Sr3Se2S in P-3m1, holes | HSE06 + spin-orbit coupling | highest power factor over relaxation time (300 K): 5.7 ×10¹⁰ W/(m K² s) | highest power factor over relaxation time (600 K): 14 ×10¹⁰ W/(m K² s) | highest power factor over relaxation time (900 K): 23 ×10¹⁰ W/(m K² s)
hexagonal Li2O2 in P63/mmc, holes | r2SCAN + spin-orbit coupling | highest power factor over relaxation time (300 K): 26 ×10¹⁰ W/(m K² s) | highest power factor over relaxation time (600 K): 52 ×10¹⁰ W/(m K² s) | highest power factor over relaxation time (900 K): 70 ×10¹⁰ W/(m K² s)
orthorhombic Hg<sub>2</sub>MgS<sub>3</sub> in No. 44, p-type conduction | r2SCAN + spin-orbit coupling (remark: The undoped crystal's own electrons and holes change the coefficient by 10 μV/K or more up to 10¹⁸ per cm³ at 900 K, and the second set's often at heavier doping and lower temperature too. Those values hang on the gap, and on giving electrons and holes the same relaxation time. r2SCAN usually makes a gap too narrow. HSE06 gives these bands a gap of 1.53 eV) | highest power factor over relaxation time (with a coefficient of at least 100 microvolt per K, 300 K): 12 ×10¹⁰ W/(m K² s)
Zr3Pd4Bi2Sb2 in I-42m, electrons | HSE06 + spin-orbit coupling | highest power factor over relaxation time (300 K): 12 ×10¹⁰ W/(m K² s) | highest power factor over relaxation time (600 K): 37 ×10¹⁰ W/(m K² s) | highest power factor over relaxation time (900 K): 63 ×10¹⁰ W/(m K² s)
Cu2ZnSnSeS3 in P1, electrons | HSE06 + spin-orbit coupling | highest power factor over relaxation time (with a coefficient of at least 100 microvolt per K, 300 K): 1.5 ×10¹⁰ W/(m K² s) | highest power factor over relaxation time (with a coefficient of at least 100 microvolt per K, 600 K): 4.3 ×10¹⁰ W/(m K² s) | highest power factor over relaxation time (with a coefficient of at least 100 microvolt per K, 900 K): 21 ×10¹⁰ W/(m K² s)
rhombohedral CaCsN<sub>3</sub>O<sub>6</sub> in No. 146, electrons in the conduction band | r2SCAN + spin-orbit coupling (remark: The electrons are so heavy that they may hop rather than move in bands, which the calculation assumes) | highest power factor over relaxation time (300 K): 11 ×10¹⁰ W/(m K² s) | highest power factor over relaxation time (600 K): 11 ×10¹⁰ W/(m K² s) | highest power factor over relaxation time (900 K): 8.4 ×10¹⁰ W/(m K² s)
rhombohedral C<sub>3</sub>N<sub>6</sub>Sc<sub>2</sub> in No. 167, p-type conduction | HSE06 + spin-orbit coupling | highest power factor over relaxation time (300 K): 39 ×10¹⁰ W/(m K² s) | highest power factor over relaxation time (600 K): 47 ×10¹⁰ W/(m K² s) | highest power factor over relaxation time (900 K): 46 ×10¹⁰ W/(m K² s)
orthorhombic BaCuLaO<sub>3</sub> in No. 63, p-type conduction | r2SCAN + spin-orbit coupling | highest power factor over relaxation time (300 K): 17 ×10¹⁰ W/(m K² s) | highest power factor over relaxation time (600 K): 22 ×10¹⁰ W/(m K² s) | highest power factor over relaxation time (900 K): 22 ×10¹⁰ W/(m K² s)
CaZn(SO4)2 in C2/m, electrons | r2SCAN + spin-orbit coupling | highest power factor over relaxation time (300 K): 3.1 ×10¹⁰ W/(m K² s) | highest power factor over relaxation time (600 K): 8.3 ×10¹⁰ W/(m K² s) | highest power factor over relaxation time (900 K): 15 ×10¹⁰ W/(m K² s)
rock-salt MgS, p-type conduction | HSE06 + spin-orbit coupling | highest power factor over relaxation time (300 K): 23 ×10¹⁰ W/(m K² s) | highest power factor over relaxation time (600 K): 64 ×10¹⁰ W/(m K² s) | highest power factor over relaxation time (900 K): 110 ×10¹⁰ W/(m K² s)
Sr3Zr2O7 in I4/mmm, electrons | HSE06 + spin-orbit coupling | highest power factor over relaxation time (with a coefficient of at least 100 microvolt per K, 600 K): 14 ×10¹⁰ W/(m K² s)
trigonal Ac<sub>2</sub>O<sub>3</sub> in No. 164, p-type conduction | r2SCAN + spin-orbit coupling | highest power factor over relaxation time (300 K): 29 ×10¹⁰ W/(m K² s) | highest power factor over relaxation time (600 K): 43 ×10¹⁰ W/(m K² s) | highest power factor over relaxation time (900 K): 46 ×10¹⁰ W/(m K² s)
Ca2ZnBi2 in Cmc21, electrons | HSE06 + spin-orbit coupling | highest power factor over relaxation time (300 K): 2.9 ×10¹⁰ W/(m K² s) | highest power factor over relaxation time (600 K): 10 ×10¹⁰ W/(m K² s) | highest power factor over relaxation time (900 K): 20 ×10¹⁰ W/(m K² s)
Ag2CdSiSe4 in I-42m, holes | HSE06 + spin-orbit coupling | highest power factor over relaxation time (300 K): 13 ×10¹⁰ W/(m K² s) | highest power factor over relaxation time (600 K): 33 ×10¹⁰ W/(m K² s) | highest power factor over relaxation time (900 K): 49 ×10¹⁰ W/(m K² s)
monoclinic LaNbO<sub>6</sub>Ti in No. 5, p-type conduction | r2SCAN + spin-orbit coupling | highest power factor over relaxation time (300 K): 9.0 ×10¹⁰ W/(m K² s) | highest power factor over relaxation time (600 K): 15 ×10¹⁰ W/(m K² s) | highest power factor over relaxation time (900 K): 17 ×10¹⁰ W/(m K² s)
monoclinic PbS<sub>3</sub> in No. 11, p-type conduction | HSE06 + spin-orbit coupling | highest power factor over relaxation time (300 K): 4.0 ×10¹⁰ W/(m K² s) | highest power factor over relaxation time (600 K): 11 ×10¹⁰ W/(m K² s) | highest power factor over relaxation time (900 K): 20 ×10¹⁰ W/(m K² s)